[PET-MAD-S 1.6 (machine-learned potential)] NbMn (No. 166): volume of the conventional unit cell (hexagonal axes) = 88.77 Å³, number of formula units Z = 3